Calculations on Ag2CuO4 [P-1] with r2SCAN+U yield an atomic volume of 13.7 Å^3/atom.